Simulation summary

TlNa2Cl3 (space group Pmc21) by the Bethe-Salpeter equation for an X-ray absorption spectrum (on r2SCAN's bands) (remark: at one of Cl's 3 sites) -> BSE absorption cross-section at the first Cl K-edge peak 0.24 Mb
Cu2Na3KP2 (space group Pm) by r2SCAN shifted to the HSE06 gap -> theoretical onset–gap separation (E_onset − E_gap) 0.50 eV, threshold energy for direct absorption of 10 per micrometer 2.02 eV, photovoltaic efficiency limit of a 0.5 μm film from direct optical transitions 17.6 %
LaRh2GeBi (space group P4/nmm) by r²SCAN (remark: metallic, and in good metals electrons carry most of the heat) -> bulk modulus divided by modulus of rigidity 3.25, speed of longitudinal sound waves 4.11 km s⁻¹, transverse wave speed cT 1.92 km s⁻¹, average speed of sound 2.16 km s⁻¹, Debye temperature 233 K, minimum lattice thermal conductivity 0.58 W m⁻¹ K⁻¹
K2PdS2 (space group Pbam), (100) surface, 6.8 Å film by EV93 -> E_vac − E_CBM 1.2 eV
P4/nmm NaMgAs(001) on P63/mmc MoTe2(0001) by r2SCAN+rVV10 with HSE06 band edges -> valence band offset of NaMgAs with respect to MoTe2 0.816 eV, conduction band offset of NaMgAs with respect to MoTe2 1.36 eV
HgRb2GeBr6 (space group R-3) by r2SCAN+rVV10 -> E above hull 31 meV per atom, cohesive energy 2.68 eV per atom, density 4.71 g/cm³, heat of formation with spin-orbit effects included -1.137 eV per atom
Rh2Sc3Y2 (space group C2/m) by linear response in LDA -> max. Stoner factor 0.70
CuPO3 (space group R-3), holes by r2SCAN + SOC (remark: The holes are so heavy that they may hop rather than move in bands, which the calculation assumes) -> Seebeck coefficient α for a doping density of 1e+18/cm³ at 300 K 836 μV/K, Seebeck coefficient α for a doping density of 1e+19/cm³ at 300 K 638 μV/K, Seebeck coefficient α for a doping density of 1e+20/cm³ at 300 K 439 μV/K, Seebeck coefficient α for a doping density of 1e+21/cm³ at 300 K 236 μV/K
Bi2(SO4)(TeO3)2 (space group C2/c), Te vacancy by r2SCAN with HSE06 band edges (remark: further charges may be stable) -> (2+/+) charge transition level above the VBM 0.97 eV, (2+/+) charge transition level below the CBM 3.97 eV, (+/0) charge transition level above the VBM 1.52 eV, donor ionization energy (+/0) 3.42 eV, (0/4-) charge transition level above the VBM 2.25 eV, (0/4-) charge transition level below the CBM 2.69 eV
NdCd(110) (Pm-3m) deposited on BaTiO3(11-20) (R3m) by r2SCAN+rVV10 -> shortest distance across the interface 2.38 Å, potential step due to the interface dipole -0.15 eV
InAuBa2 (space group P4/mmm) by r²SCAN -> main component Vzz of the EFG tensor at Ba -1.11 ×10²¹ V/m², asymmetry parameter η of the Ba EFG tensor 0.00, magnitude of CQ(Ba) 6.31 MHz, Ba NQR frequency ν_NQR (highest line) 3.15 MHz, main component Vzz of the EFG tensor at In -13.2 ×10²¹ V/m², asymmetry parameter η of the In EFG tensor 0.00
Bi4Zr (space group I-42m) by r2SCAN+rVV10 -> ωp 3.79 eV, root-mean-square Fermi velocity 5.59 ×10⁵ m/s, resistivity–mean free path product (ρλ) 20.4 ×10⁻¹⁶ Ω m², ħω_p,min 3.51 eV, max. plasma freq. 4.29 eV, resistivity × MFP along the best axis 17.8 ×10⁻¹⁶ Ω m²